We ran r²SCAN on magnesium hydroxide (Mg(OH)$_{2}$) in P4$_{1}$2$_{1}$2 and found that its density is 2.61 g/cm³ and its atomisation energy per atom is 4.25 eV per atom. As measured, Mg(OH)2 (P-3m1) has a cohesive energy of 2007 kJ/mol (standard enthalpy of atomization). As measured, Mg(OH)2 (brucite, P-3m1) has a density of 2.39 g/cm³ (from specific gravity). When RuAgRb$_{2}$Cl$_{6}$ in C2/m is calculated with r²SCAN+rVV10, the density is 3.73 g/cm³, the E$_{compound}$ − E$_{competing}$ phases is 25 meV/atom and the atomisation energy per atom is 3.35 eV per atom. We ran r²SCAN on MnIrC$_{3}$N$_{3}$ in Cmcm and found that its density is 4.72 g/cm³, its atomisation energy per atom is 5.90 eV per atom and its total density of states (TDOS) at E$_{F}$ is 0.093 per eV per atom. When strontium bromide (SrBr$_{2}$) in C2/m is calculated with r²SCAN, the density is 3.85 g/cm³ and the atomisation energy per atom is 3.88 eV per atom. As measured, SrBr2 (P4/n) has a density of 4.22 g/cm³ (288 to 298 K) and a cohesive energy of 3.83 eV per atom (heats of formation). When BeNa$_{2}$Si$_{5}$O$_{12}$ in C222$_{1}$ is calculated with r²SCAN, the density is 2.51 g/cm³, the E$_{compound}$ − E$_{competing}$ phases is 34 meV/atom and the atomisation energy per atom is 6.04 eV per atom. We ran r²SCAN on Fe$_{2}$Se$_{3}$S in P2$_{1}$ and found that its density is 6.89 g/cm³ and its atomisation energy per atom is 3.62 eV per atom. When U$_{2}$ThCO$_{4}$ in R$\bar{3}$m is calculated with r²SCAN, the density is 10.99 g/cm³ and the atomisation energy per atom is 7.43 eV per atom. When MnLiTe$_{2}$ in P3$_{1}$21 is calculated with r²SCAN, the density is 5.49 g/cm³, the atomisation energy per atom is 3.02 eV per atom and the total density of states (TDOS) at E$_{F}$ is 0.305 per eV per atom.